DFT results

* LaZrGe (Fmmm): MACE-MPA-0 (machine-learned potential) unit cell volume 618.8 Å³, number of formula units Z 8
* BaLaVO4 (Cmcm): r2SCAN volume of the conventional unit cell 399.3 Å³, number of formula units Z 4, volume per atom 14.26 Å³
* InS (R-3m, no. 166): PET-OMAD-S+D3(BJ) (machine-learned potential) cell volume V (hexagonal axes) 296.1 Å³, number of atoms in the cell 12, volume per atom 24.68 Å³
* CoMgIn3 (Pm-3m): mBEEF unit cell volume 117.1 Å³, number of atoms in the cell 5